Calculated properties

Crystal  Space group  Functional  Result
beta-hafnium molybdate  C2/c  r2SCAN  √⟨u_a²⟩ of Hf at 298 K 0.061 angstrom; r.m.s. amplitude of vibration of hafnium parallel to the b axis at 298 K 0.067 angstrom; u_rms,∥c(Hf, 298 K) 0.062 angstrom; √⟨u_a²⟩ of Mo at 298 K 0.079 angstrom; r.m.s. amplitude of vibration of molybdenum parallel to the b axis at 298 K 0.085 angstrom; u_rms,∥c(Mo, 298 K) 0.068 angstrom
NdTiO3  Pnma  r2SCAN+U  √⟨u_a²⟩ of O at 298 K 0.082 angstrom; r.m.s. amplitude of vibration of oxygen parallel to the b axis at 298 K 0.081 angstrom; u_rms,∥c(O, 298 K) 0.080 angstrom
TcCl3  C2/m  r2SCAN+rVV10  √⟨u_a²⟩ of Tc at 298 K 0.088 angstrom; r.m.s. amplitude of vibration of technetium parallel to the b axis at 298 K 0.070 angstrom; u_rms,∥c(Tc, 298 K) 0.119 angstrom; √⟨u_a²⟩ of Cl at 298 K 0.113 angstrom; r.m.s. amplitude of vibration of chlorine parallel to the b axis at 298 K 0.096 angstrom; u_rms,∥c(Cl, 298 K) 0.135 angstrom
Rb2CaP2O6  R-3m  r2SCAN  u_rms,∥c(Rb, 298 K) 0.160 angstrom; u_rms,⊥c(Rb, 298 K) 0.104 angstrom; u_rms,∥c(Ca, 298 K) 0.083 angstrom; u_rms,⊥c(Ca, 298 K) 0.079 angstrom; u_rms,∥c(P, 298 K) 0.075 angstrom; u_rms,⊥c(P, 298 K) 0.078 angstrom
PbMn(SO4)2  P4_32_12  r2SCAN+U  u_rms,∥c(Pb, 298 K) 0.110 angstrom; u_rms,⊥c(Pb, 298 K) 0.115 angstrom; u_rms,∥c(Mn, 298 K) 0.095 angstrom; u_rms,⊥c(Mn, 298 K) 0.101 angstrom; u_rms,∥c(S, 298 K) 0.092 angstrom; u_rms,⊥c(S, 298 K) 0.091 angstrom
BaNi2(PO4)2  R-3  r2SCAN+U  u_rms,∥c(Ba, 298 K) 0.107 angstrom; u_rms,⊥c(Ba, 298 K) 0.089 angstrom; u_rms,∥c(Ni, 298 K) 0.083 angstrom; u_rms,⊥c(Ni, 298 K) 0.064 angstrom; u_rms,∥c(P, 298 K) 0.072 angstrom; u_rms,⊥c(P, 298 K) 0.061 angstrom
Ba4ZrRu3O12  R-3m  r2SCAN  u_rms,∥c(Ba, 298 K) 0.102 angstrom; u_rms,⊥c(Ba, 298 K) 0.088 angstrom; u_rms,∥c(Zr, 298 K) 0.060 angstrom; u_rms,⊥c(Zr, 298 K) 0.065 angstrom; u_rms,∥c(Ru, 298 K) 0.057 angstrom; u_rms,⊥c(Ru, 298 K) 0.065 angstrom
Ta2Ni3S8 (tantalum nickel sulfide)  Pbam  r2SCAN  √⟨u_a²⟩ of S at 298 K 0.086 angstrom; r.m.s. amplitude of vibration of sulfur parallel to the b axis at 298 K 0.084 angstrom; u_rms,∥c(S, 298 K) 0.081 angstrom
BaAl4O7 (barium aluminum oxide)  Pmn2_1  r2SCAN  √⟨u_a²⟩ of Ba at 298 K 0.114 angstrom; r.m.s. amplitude of vibration of barium parallel to the b axis at 298 K 0.129 angstrom; u_rms,∥c(Ba, 298 K) 0.108 angstrom; √⟨u_a²⟩ of Al at 298 K 0.074 angstrom; r.m.s. amplitude of vibration of aluminum parallel to the b axis at 298 K 0.078 angstrom; u_rms,∥c(Al, 298 K) 0.074 angstrom
Zn3FeCr8S16  R3m  r2SCAN  u_rms,∥c(S, 298 K) 0.078 angstrom; u_rms,⊥c(S, 298 K) 0.078 angstrom
NaInSi2O6 clinopyroxene  -  r2SCAN  √⟨u_a²⟩ of Si at 298 K 0.064 angstrom; r.m.s. amplitude of vibration of silicon parallel to the b axis at 298 K 0.071 angstrom; u_rms,∥c(Si, 298 K) 0.062 angstrom; √⟨u_a²⟩ of O at 298 K 0.082 angstrom; r.m.s. amplitude of vibration of oxygen parallel to the b axis at 298 K 0.090 angstrom; u_rms,∥c(O, 298 K) 0.082 angstrom
intermetallic TiCr5Ga2  P-4m2  r2SCAN  u_rms,∥c(Ti, 298 K) 0.076 angstrom; u_rms,⊥c(Ti, 298 K) 0.071 angstrom; u_rms,∥c(Cr, 298 K) 0.075 angstrom; u_rms,⊥c(Cr, 298 K) 0.074 angstrom; u_rms,∥c(Ga, 298 K) 0.072 angstrom; u_rms,⊥c(Ga, 298 K) 0.072 angstrom